Calculated properties

- Cl1 Se2 [C2/m, #12]: rev-vdW-DF2 unit cell volume 306.7 Å³, number of formula units Z 4, volume per atom 25.56 Å³
- TaWAs2 [Pmm2]: PET-OMat-S (machine-learned potential) unit cell volume 67.99 Å³, number of atoms in the cell 4
- Mn-Rh-Ni-Pd compound Mn2Rh4NiPd [Cmmm, #65]: PET-OMat-S (machine-learned potential) cell volume V (Z = 2) 217.1 Å³
- manganese uranate (MnUO4) [Imma, #74]: r2SCAN+U unit cell volume (24 atoms) 313.4 Å³
- calcium silicide (Ca3Si5) [P-62m, #189]: DFT-HSE06 unit-cell volume 178.3 Å³, number of formula units Z 1
- Cd-Al compound CdAl2 [P-3m1, #164]: DFT-r2SCAN unit cell volume (3 atoms) 54.39 Å³, volume per atom 18.13 Å³
- Tl2CuNiCl6 [P4/mmm]: DFT-r2SCAN unit cell volume 223.7 Å³, number of formula units Z 1
- Cd1 O1 Te2 Zn2 [Cm, #8]: MACE-MPA-0 (machine-learned potential) conventional cell volume (Z = 2) 287.1 Å³
- GdRhGa [Cmcm]: PET-OMat-S (machine-learned potential) cell volume V (12 atoms) 237.9 Å³
- Fe-Co-Ni compound Fe6CoNi5 [P4/mmm, #123]: MACE-MPA-0 (machine-learned potential) volume of the unit cell (Z = 1) 137.1 Å³
- Ba1 Ge2 Mg1 O8 Sr2 [P-3m1, #164]: SevenNet-0+D3(BJ) (machine-learned potential) conventional cell volume 196.8 Å³, number of formula units Z 1
- O8 Si1 Ti1 Zr2 [Cmm2, #35]: DFT-PBEsol volume of the conventional unit cell 259.5 Å³, number of formula units Z 2
- Mg2 S1 Se4 Te1 Zn4 [P1, #1]: PET-MAD-S 1.6 (machine-learned potential) volume of the conventional unit cell (Z = 1) 291.4 Å³
- MoPt2S4Te2 [C2/m]: DFT-PBEsol (remark: doubtful: it relaxed to a cell whose proportions differ from the given one's by over 8%) conventional cell volume 381.6 Å³, number of atoms in the cell 18
- Mg2 N1 Sb1 Sr1 [P4/mmm, #123]: DFT-PBEsol conventional cell volume 100.9 Å³, number of atoms in the cell 5, volume per atom 20.18 Å³
- MgZn2Se2Te [P3m1]: DFT-PBEsol cell volume (Z = 2) 305.6 Å³
- Ca-Cd-Tl compound CaCdTl4 [Cmmm, #65]: DFT-PBEsol unit cell volume (Z = 2) 320.5 Å³
- hafnium silicide (Hf12Si13) [Pmmn, #59]: DFT-r2SCAN unit cell volume (50 atoms) 839.5 Å³
- Pt-In-Ga compound Pt3In5Ga [I-4m2, #119]: DFT-PBE unit cell volume (18 atoms) 395.2 Å³
- WCr22C6 [Fm-3m]: DFT-r2SCAN conventional cell volume 1233 Å³, number of formula units Z 4, volume per atom 10.63 Å³
- cubic strontium titanate [Pm-3m, #221]: DFT-r2SCAN unit-cell volume (Z = 1) 59.64 Å³, volume per atom 11.93 Å³
- lithium aluminate (LiAlO2) [P3m1, #156]: rigid-ion Morse (force field) unit cell volume 38.73 Å³, number of atoms in the cell 4
- Au-In-Sn compound Au2In5Sn3 [P1, #1]: DFT-r2SCAN unit-cell volume (10 atoms) 249.1 Å³
- Hf-Pd compound HfPd [Cmcm, #63]: DFT-r2SCAN unit cell volume (Z = 4) 147.8 Å³